DFT results

| Formula | Space group | Method | Refractive index at 589 nm at 40° to the c axis | n (E ∥ b, λ = 589 nm) | Index of refraction at 43° to the a-axis for a wavelength of 589 nm |
|---|---|---|---|---|---|
| CoCs₄O₅Rb₂Zn | Cm, #8 | r²SCAN+U shifted to the HSE06 gap | 1.87 | 1.91 | 1.94 |